Calculated properties

Co(VO)2(PO4)2·4H2O [P-1] | r²SCAN+U | phonon entropy S_ph(50 K): 22 J/(mol K) | phonon entropy S_ph(100 K): 86 J/(mol K) | phonon entropy S_ph(200 K): 235 J/(mol K) | phonon entropy S_ph(298 K): 367 J/(mol K) | phonon entropy S_ph(600 K): 680 J/(mol K) | phonon entropy S_ph(1000 K): 961 J/(mol K)
RhRuTe4 [P21/c] | r2SCAN meta-GGA | energy above hull (E_hull): 33 meV per atom | cohesive energy (E_coh): 3.87 eV/atom | N(E_F): 0.61 per eV per atom | unrenormalized Sommerfeld coefficient γ_0: 8.64 mJ/(mol K²) | density: 8.77 g/cm3 | ΔE_f with SOC: -0.389 eV/atom
AgSnGeS4 [Imma] | r2SCAN meta-GGA | energy above hull (E_hull): 101 meV per atom | cohesive energy (E_coh): 3.41 eV/atom | N(E_F): 0.40 per eV per atom | unrenormalized Sommerfeld coefficient γ_0: 6.65 mJ/(mol K²) | density: 4.68 g/cm3 | ΔE_f with SOC: -0.290 eV/atom
Y3ZrO [Pm-3m] | DFT (PBEsol) | lowest ω_opt(Γ) (< 0 if imaginary): 127.6 cm-1 | coefficient of linear expansion at 300 K averaged over the three principal axes: 10.45 ppm/°C | Grüneisen parameter at 300 K: 1.377 | Cp (300 K): 122.05 J/(mol K) | absolute entropy at 298.15 K: 174.15 J/(mol K)
TiAl3-type VPt3 | PBEsol+DMFT | Sommerfeld parameter γ: 16.976 mJ/(mol K²)
ZnRh2Se4 [Fd-3m] | r2SCAN meta-GGA | C_V,m at 50 K: 39.9 J/(mol K) | C_V,m at 100 K: 103.6 J/(mol K) | C_V,m at 200 K: 150.5 J/(mol K) | C_V,m at 298 K: 163.1 J/(mol K) | C_V,m at 600 K: 171.5 J/(mol K) | C_V,m at 1000 K: 173.6 J/(mol K)
Ni2AuSn [Fm-3m] | PBEsol+DMFT | Sommerfeld parameter γ: 6.120 mJ/(mol K²)
Ru3Co(10-10) slab [P63/mmc], 4.6 Å film | PBEsol+DMFT | Sommerfeld parameter γ: 25.712 mJ/(mol K²)
SmNi2Si2 [I4/mmm] | r²SCAN, harmonic | upper edge divided by lower edge of the lowest-frequency gap in the r2SCAN phonon spectrum (set to 1 without a gap): 1.46 | zero-point energy (ZPE) calculated with r2SCAN: 40.5 meV per atom | harmonic vibrational entropy at 298 K from r2SCAN: 140.5 J/(mol K)
Pt3PdCo4 [P4mm] | PBEsol+DMFT | Sommerfeld parameter γ: 157.36 mJ/(mol K²)
Cr2TaZrC4 [P2/m] | PBEsol+DMFT (remark: not the ground state) | Sommerfeld parameter γ: 50.112 mJ/(mol K²)
sudburyite (palladium monoantimonide) (PdSb) [P63/mmc] | r2SCAN meta-GGA | energy above hull (E_hull): 0.0 meV per atom | cohesive energy (E_coh): 3.75 eV/atom | N(E_F): 0.41 per eV per atom | unrenormalized Sommerfeld coefficient γ_0: 1.92 mJ/(mol K²) | density: 9.19 g/cm3 | ΔE_f with SOC: -0.422 eV/atom; vs measured: density = 9.41 g/cm³ (sudburyite, calculated from X-ray cell)
CoNi2In3 [P-3m1] | PBEsol+DMFT | Sommerfeld parameter γ: 19.770 mJ/(mol K²)
Hf6FeSb2 [P-62m] | r2SCAN meta-GGA | energy above hull (E_hull): 0.0 meV per atom | cohesive energy (E_coh): 5.77 eV/atom | N(E_F): 0.54 per eV per atom | unrenormalized Sommerfeld coefficient γ_0: 11.52 mJ/(mol K²) | density: 12.29 g/cm3 | ΔE_f with SOC: -0.445 eV/atom
FeAl phase | r2SCAN meta-GGA | volume change on formation from the elements: -16.3 % | formation energy relative to the pure elements: -21.0 kJ/mol | ΔE vs. competing phases: 11.2 kJ/mol
Li3AlMo2O6(AsO4)2 [P-1] | r2SCAN meta-GGA | phonon entropy S_ph(50 K): 18 J/(mol K) | phonon entropy S_ph(100 K): 84 J/(mol K) | phonon entropy S_ph(200 K): 240 J/(mol K) | phonon entropy S_ph(298 K): 381 J/(mol K) | phonon entropy S_ph(600 K): 695 J/(mol K) | phonon entropy S_ph(1000 K): 957 J/(mol K)
Fe0.74B0.26 metallic glass | r2SCAN meta-GGA (remark: a learned potential made the glass) | phonon entropy S_ph (T = 300 K): 2.80 k_B per atom | zero-point energy (ZPE): 53.8 meV per atom
Sr6FeIr2O12 [C2/m] | r²SCAN+U | energy above hull (E_hull): 0.0 meV per atom | N(E_F): 0.07 per eV per atom | unrenormalized Sommerfeld coefficient γ_0: 3.6 mJ/(mol K²) | density: 6.64 g/cm3 | ΔE_f with SOC: -2.408 eV/atom
Ca6CuZn5 [Cmmm] | r2SCAN meta-GGA | energy above hull (E_hull): 45 meV per atom | cohesive energy (E_coh): 2.16 eV/atom | N(E_F): 0.62 per eV per atom | unrenormalized Sommerfeld coefficient γ_0: 17.4 mJ/(mol K²) | density: 3.64 g/cm3
Co6BSnPb [F-43m] | PBEsol+DMFT | Sommerfeld parameter γ: 59.319 mJ/(mol K²)
Y4Mo2Si3C3 [C2/c] | r2SCAN meta-GGA | energy above hull (E_hull): 78 meV per atom | cohesive energy (E_coh): 5.95 eV/atom | N(E_F): 0.36 per eV per atom | unrenormalized Sommerfeld coefficient γ_0: 10.1 mJ/(mol K²) | density: 5.51 g/cm3
Zr3TiN4 [Pmm2] | PBEsol+DMFT | Sommerfeld parameter γ: 5.776 mJ/(mol K²)
C16 Zr2Ni [I4/mcm] | PBEsol+DMFT at 600 K with a fixed double counting | spectral weight on magnetic ions normalised to the total at the poorer edge of the DMFT energy gap, assigned 0 if there is no gap or a broad band sets it: 0.00 % | electronic heat capacity coefficient by DMFT: 7.71 mJ/(mol K²); vs measured: Sommerfeld coefficient = 14.55 mJ/(mol K²) (CuAl2 type)
IrPtSi [F-43m] | r2SCAN meta-GGA | energy above hull (E_hull): 0.0 meV per atom | cohesive energy (E_coh): 6.56 eV/atom | N(E_F): 0.28 per eV per atom | unrenormalized Sommerfeld coefficient γ_0: 1.98 mJ/(mol K²) | density: 15.4 g/cm3 | ΔE_f with SOC: -0.700 eV/atom
La4Sb3Te [P2/c] | r²SCAN+rVV10 | energy above hull (E_hull): 0.0 meV per atom | cohesive energy (E_coh): 5.12 eV/atom | N(E_F): 0.30 per eV per atom | unrenormalized Sommerfeld coefficient γ_0: 5.68 mJ/(mol K²) | density: 6.30 g/cm3 | ΔE_f with SOC: -1.643 eV/atom
NbWS4 [Amm2] | PBEsol+DMFT | Sommerfeld parameter γ: 6.738 mJ/(mol K²)
La3Zn2Ga [Cmmm] | r2SCAN meta-GGA | energy above hull (E_hull): 28 meV per atom | cohesive energy (E_coh): 3.35 eV/atom | N(E_F): 1.14 per eV per atom | unrenormalized Sommerfeld coefficient γ_0: 16.08 mJ/(mol K²) | density: 6.41 g/cm3
Hf5B6 [Cmmm] | r2SCAN meta-GGA | energy above hull (E_hull): 17 meV per atom | cohesive energy (E_coh): 7.13 eV/atom | N(E_F): 0.31 per eV per atom | unrenormalized Sommerfeld coefficient γ_0: 8.0 mJ/(mol K²) | density: 11.97 g/cm3 | ΔE_f with SOC: -0.861 eV/atom
CoNi2Al3 [P4/mmm] | PET-OMAD-S (machine-learned potential) | lowest ω_opt(Γ) (< 0 if imaginary): 144.6 cm-1 | coefficient of linear expansion at 300 K averaged over the three principal axes: 12.51 ppm/°C | Grüneisen parameter at 300 K: 1.936 | Cp (300 K): 135.30 J/(mol K) | absolute entropy at 298.15 K: 146.88 J/(mol K)
Zr3Co2RuGa3 [P-62m] | r2SCAN meta-GGA | energy above hull (E_hull): 26 meV per atom | cohesive energy (E_coh): 5.16 eV/atom | N(E_F): 0.56 per eV per atom | unrenormalized Sommerfeld coefficient γ_0: 11.97 mJ/(mol K²) | density: 8.12 g/cm3
CoNiCu2(11-20) slab [R-3m], 4.9 Å film | PBEsol+DMFT | Sommerfeld parameter γ: 104.60 mJ/(mol K²)
AcPtAl4Si2 [P4/mmm] | r2SCAN meta-GGA | energy above hull (E_hull): 0.0 meV per atom | cohesive energy (E_coh): 4.79 eV/atom | N(E_F): 0.26 per eV per atom | unrenormalized Sommerfeld coefficient γ_0: 4.88 mJ/(mol K²) | density: 6.42 g/cm3 | ΔE_f with SOC: -0.673 eV/atom